Computed values

Task: estimate the r²SCAN result for EuHgSn (space group P63mc).
Answer: reflectance (450 nm) 62 %, reflectance (550 nm) 65 %, reflectance (633 nm) 60 % and reflectance (650 nm) 58 %